Computed values

When hexagonal barium zinc orthosilicate (space group P63) is calculated with DFT-HSE06, the cell volume V (Z = 6) is 630.0 Å³. When monoclinic BiHf2 (space group C2/m) is calculated with DFT-r2SCAN, the cell volume V (Z = 4) is 281.8 Å³ and the volume per atom is 23.48 Å³. When monoclinic Ag2S2Se2SiZn (space group C2) is calculated with vdW-DF3-opt2, the cell volume V is 356.5 Å³ and the number of atoms in the cell is 16. When orthorhombic Ge3Si6Sn (space group Imm2) is calculated with DFT-HSE06, the cell volume V is 440.7 Å³ and the number of formula units Z is 2. When Au3NbSe4 (space group P-43m) is calculated with r2SCAN+rVV10, the cell volume V (8 atoms) is 216.1 Å³. We ran PET-OMAD-S (machine-learned potential) on rhombohedral BaLa3 (space group R-3m) and found that its cell volume V (hexagonal axes) is 457.4 Å³, its number of formula units Z is 3 and its volume per atom is 38.12 Å³. We ran PET-OMat-S (machine-learned potential) on tetragonal In3MnRu2 (space group P4/mmm) and found that its cell volume V is 103.2 Å³ and its number of atoms in the cell is 6. We ran DFT-r2SCAN on orthorhombic GePdS (space group Pca21) and found that its cell volume V (Z = 4) is 207.1 Å³.